Crystal  Symmetry  Case  Method  Long-wavelength refractive index (IPA)  Zero-frequency birefringence at the independent-particle level  experiment
rock-salt MgS  -  gap: G0W0, wavelength: 589, thickness: 500  r2SCAN with independent particles and G0W0's gap, at long wavelengths  2.16  0.000  refractive index 2.27 (halite structure, at 589 nm)
CdSn2GeSe4  R3m  gap: HSE06, wavelength: 589, thickness: 500  r2SCAN with independent particles and HSE06's gap, at long wavelengths  3.88  0.157  -